Computed values

## GaMg2N4Sb (Pmn21), at 300 K
DFT (r2SCAN) results
frequency below which heat is carried in 100 nm grains (50%): 119 cm-1
frequency below which heat is carried in 100 nm grains (90%): 271 cm-1

## Al3CuSe5 (P1), at 300 K
DFT (r2SCAN) results
frequency below which heat is carried in 100 nm grains (50%): 45 cm-1
frequency below which heat is carried in 100 nm grains (90%): 108 cm-1

## BaCu2Te2 (Pnma), at 300 K
r²SCAN+rVV10 results
frequency below which heat is carried in 100 nm grains (50%): 48 cm-1
frequency below which heat is carried in 100 nm grains (90%): 102 cm-1

## CuO5TiZr (P212121), at 600 K
DFT (r2SCAN) results
frequency below which heat is carried in 100 nm grains (50%): 76 cm-1
frequency below which heat is carried in 100 nm grains (90%): 455 cm-1

## Cl3W (P1), at 300 K
r²SCAN+U+rVV10 results
frequency below which heat is carried in 100 nm grains (50%): 25 cm-1
frequency below which heat is carried in 100 nm grains (90%): 39 cm-1

## BrCrS (Pmmn), at 300 K
r²SCAN+rVV10 results
frequency below which heat is carried in 100 nm grains (50%): 101 cm-1
frequency below which heat is carried in 100 nm grains (90%): 224 cm-1

## beta-LaS2, at 600 K
DFT (r2SCAN) results
frequency below which heat is carried in 100 nm grains (50%): 61 cm-1
frequency below which heat is carried in 100 nm grains (90%): 141 cm-1

## CaHI (P4/nmm), at 300 K
r²SCAN+rVV10 results
frequency below which heat is carried in 100 nm grains (50%): 52 cm-1
frequency below which heat is carried in 100 nm grains (90%): 147 cm-1

## ScP2S6 (R3), at 600 K
r²SCAN+rVV10 results
frequency below which heat is carried in 100 nm grains (50%): 46 cm-1
frequency below which heat is carried in 100 nm grains (90%): 98 cm-1

## BaP2S8U (P42/mbc), at 300 K
r²SCAN+rVV10 results
frequency below which heat is carried in 100 nm grains (50%): 32 cm-1
frequency below which heat is carried in 100 nm grains (90%): 72 cm-1

## CrO3V (R-3), at 300 K
r²SCAN+U results
frequency below which heat is carried in 100 nm grains (50%): 164 cm-1
frequency below which heat is carried in 100 nm grains (90%): 304 cm-1

## CaGeO12S3 (R3c), at 300 K
DFT (r2SCAN) results
frequency below which heat is carried in 100 nm grains (50%): 54 cm-1

## AuGeP3Si (Cm), at 300 K
DFT (r2SCAN) results
frequency below which heat is carried in 100 nm grains (50%): 82 cm-1
frequency below which heat is carried in 100 nm grains (90%): 190 cm-1

## PtS8Sn3 (R-3m), at 300 K
r²SCAN+rVV10 results
frequency below which heat is carried in 100 nm grains (50%): 68 cm-1
frequency below which heat is carried in 100 nm grains (90%): 133 cm-1

## Co2La2O5 (Pnma), at 300 K
r²SCAN+U results
frequency below which heat is carried in 100 nm grains (50%): 57 cm-1
frequency below which heat is carried in 100 nm grains (90%): 209 cm-1

## Ga2P4Sr3 (C2/c), at 600 K
DFT (r2SCAN) results
frequency below which heat is carried in 100 nm grains (50%): 47 cm-1
frequency below which heat is carried in 100 nm grains (90%): 132 cm-1

## BiScSe3 (P21/m), at 600 K
r²SCAN+rVV10 results
frequency below which heat is carried in 100 nm grains (50%): 38 cm-1
frequency below which heat is carried in 100 nm grains (90%): 141 cm-1

## half-Heusler YPdSb (F-43m), at 300 K
DFT (r2SCAN) results
frequency below which heat is carried in 100 nm grains (50%): 80 cm-1
frequency below which heat is carried in 100 nm grains (90%): 130 cm-1

## MgPS2Se (C2/m), at 300 K
r²SCAN+rVV10 results
frequency below which heat is carried in 100 nm grains (50%): 58 cm-1
frequency below which heat is carried in 100 nm grains (90%): 132 cm-1

## Bi2Sr2Te5 (P-3m1), at 600 K
r²SCAN+rVV10 results
frequency below which heat is carried in 100 nm grains (50%): 36 cm-1
frequency below which heat is carried in 100 nm grains (90%): 89 cm-1

## Ca2O8Ti3 (C2/m), at 300 K
DFT (r2SCAN) results
frequency below which heat is carried in 100 nm grains (50%): 85 cm-1
frequency below which heat is carried in 100 nm grains (90%): 282 cm-1

## Lu2O5Zr (Cmcm), at 300 K
DFT (r2SCAN) results
frequency below which heat is carried in 100 nm grains (50%): 78 cm-1
frequency below which heat is carried in 100 nm grains (90%): 259 cm-1

## YBiSe3 (R3m), at 300 K
r²SCAN+rVV10 results
frequency below which heat is carried in 100 nm grains (50%): 47 cm-1
frequency below which heat is carried in 100 nm grains (90%): 95 cm-1

## K3LuSb2 (Ibam), at 300 K
r²SCAN+rVV10 results
frequency below which heat is carried in 100 nm grains (50%): 28 cm-1
frequency below which heat is carried in 100 nm grains (90%): 95 cm-1